DFT results

compound; symmetry; theory; result
Sc6Fe2Bi; Immm, #71; r²SCAN; "magnetization 0.080 T; spin polarization at the Fermi level -16 %"
NbNi9Al2; P4/mmm, #123; r²SCAN; "magnetization 0.064 T; spin polarization at the Fermi level -75 %"
Y2MnCo3; P63/mmc, #194; r²SCAN; "magnetization 0.81 T; spin polarization at the Fermi level -37 %"
LaFe12; I4/mmm; r²SCAN; "magnetization 2.00 T; spin polarization at the Fermi level -53 %"
MnNiPd14; P4/mmm, #123; r²SCAN; "magnetization 0.50 T; spin polarization at the Fermi level -53 %"
C8H12CoN2O4S; Pmc21, #26; r²SCAN+rVV10; magnetization 0.14 T
Rb2KNiBr6; P21/c, #14; r²SCAN+U+rVV10; magnetization 0.036 T
CeFeSiN; P4/nmm, #129; r²SCAN; "magnetization 0.57 T; spin polarization at the Fermi level 85 %"
CePt4B; P6/mmm, #191; r²SCAN; magnetization 0.11 T
Cu2FeBr4; I-42m, #121; r²SCAN+U+rVV10; magnetization 0.27 T
Sr2AcUO6; P21/c; r²SCAN+U; magnetization 0.069 T
Rb2Ca2NpO6; C2/m, #12; r²SCAN+U; magnetization 0.058 T
Mn3AuN; Pm-3m; r²SCAN; "magnetization 1.98 T; spin polarization at the Fermi level -19 %"
SrScIrO6; P312, #149; r²SCAN; "magnetization 0.18 T; spin polarization at the Fermi level 100 %"
FeCo4Zn2; Cmmm, #65; r²SCAN; "magnetization 1.36 T; spin polarization at the Fermi level -52 %"
Li3CeSc2Se6; C2/m; r²SCAN; magnetization 0.044 T